Within r2SCAN, monoclinic Cu2P3O10 [P2_1/m] is found to have an elastic stiffness C44 of 27.1 GPa, an elastic stiffness C55 of 39.8 GPa, an elastic stiffness C66 of 57.8 GPa, an elastic stiffness C15 of 31.2 GPa and an elastic stiffness C35 of 23.7 GPa.